DFT results

* β-lithium sulfate (space group P21/c, no. 14): r²SCAN+D3(BJ) volume of the conventional unit cell (28 atoms) 318.2 Å³
* trigonal InSnTe3 (space group P-31m, no. 162): rVV10 volume of the conventional unit cell (10 atoms) 355.2 Å³
* Hg2Ta2O7 pyrochlore: PW91+U volume of the conventional unit cell (88 atoms) 1193 Å³
* cubic LiCu3O4 (space group Pm-3n, no. 223): r²SCAN volume of the conventional unit cell (Z = 2) 152.0 Å³, volume per atom 9.500 Å³
* orthorhombic InGa2AlAs4 (space group Amm2, no. 38): r²SCAN volume of the conventional unit cell (16 atoms) 386.7 Å³
* monoclinic Sc3AlGeO8 (space group Cm, no. 8): r²SCAN+rVV10 volume of the conventional unit cell (Z = 2) 290.6 Å³, volume per atom 11.18 Å³
* orthorhombic Na5VO5 (space group Pbcm, no. 57): r²SCAN volume of the conventional unit cell (Z = 4) 601.0 Å³
* orthorhombic AgZnIn2 (space group Amm2, no. 38): r²SCAN volume of the conventional unit cell 166.7 Å³, number of formula units Z 2, volume per atom 20.83 Å³
* rhombohedral Ti2Co3Sn2 (space group R-3m, no. 166): r²SCAN volume of the conventional unit cell (hexagonal axes) 634.2 Å³, number of formula units Z 6
* SrSiO3 (space group P212121): PBEsol volume of the conventional unit cell (Z = 4) 280.5 Å³
* Cd3Hg2S5 (space group R3m): PET-OMAD-S+D3(BJ) (machine-learned potential) volume of the conventional unit cell (hexagonal axes) 727.1 Å³, number of atoms in the cell 30
* tetragonal TaNbW3 (space group I4mm, no. 107): LDA volume of the conventional unit cell (10 atoms) 160.8 Å³